Simulation summary

orthorhombic SrGe2(0 0 1) surface by the study of adsorption in HSE06+D4 (starting from r2SCAN's structures) → adsorption energy of sulfur from HSE06 with the D4 dispersion correction -0.85 eV, E_ads(O) − E_ads(S) (HSE06+D4) 0.773 eV